monoclinic Zr₄NiSi₄ (C2/m); DFT (r2SCAN); L*: 75; a* (CIELAB colour): 0.00; b*: 2; C* (CIELAB color): 2